Computed values

ordered Hf0.5TiZr1.5N2 (No. 8) | DFT-PBEsol | mean interatomic distance between hafnium and its 3 nearest neighbouring atoms: 2.170 Å | mean interatomic distance between titanium and its 3 nearest neighbouring atoms: 2.118 Å